* hexagonal BaGa₂O₄ in P6₃: a photodiode's simulation (drift-diffusion, with HSE06's gap and AMSET on r2SCAN's bands) (remark: for evenly absorbed light, since the calculation absorbs none) photodiode f_3dB 0.30 GHz, saturation photocurrent per unit area 115.5 A/cm²